DFT results

Calculations on KPbGaTe3 in Cmcm with r2SCAN+rVV10 yield an energy above the ground-state hull of 39 meV/atom, an atomization energy per atom of 3.11 eV/atom, a volumetric mass density of 5.59 g/cm3 and an E_form (SOC) of -0.646 eV/atom.
Calculations on the silver copper chloride AgCu2Cl6 in P-1, triclinic with r2SCAN+rVV10 yield an energy above the ground-state hull of 16 meV/atom, an atomization energy per atom of 2.86 eV/atom and a volumetric mass density of 3.76 g/cm3.
Calculations on the zinc cobalt tungsten oxide Zn2CoWO6 in R3, rhombohedral with r2SCAN+U yield an energy above the ground-state hull of 57 meV/atom and a volumetric mass density of 7.26 g/cm3.
Calculations on C20H18Cl4N8Pd2 in P-1 with r2SCAN+rVV10 yield an energy above the ground-state hull of 300 meV/atom, an atomization energy per atom of 4.83 eV/atom and a volumetric mass density of 2.10 g/cm3.
Calculations on AgCuSe2O8 in P-1, triclinic with r2SCAN+U yield an energy above the ground-state hull of 2 meV/atom and a volumetric mass density of 4.74 g/cm3.
In experiments on CeFeO3 (Pnma), the density is 6.827 g/cm³ (perovskite, from unit-cell volume). With r2SCAN+U, we obtain for the cerium iron oxide CeFeO3 in Pnma, orthorhombic an energy above the ground-state hull of 8 meV/atom and a volumetric mass density of 6.70 g/cm3.
With r2SCAN+rVV10, we obtain for the strontium lead uranium selenide SrPb2USe6 in R3, rhombohedral an energy above the ground-state hull of 131 meV/atom, an atomization energy per atom of 4.14 eV/atom, a volumetric mass density of 6.43 g/cm3 and an E_form (SOC) of -1.076 eV/atom.
With r2SCAN, we obtain for the calcium aluminum nitride Ca3Al3N5 in P-1, triclinic an energy above the ground-state hull of 0.0 meV/atom, an atomization energy per atom of 5.12 eV/atom and a volumetric mass density of 3.10 g/cm3.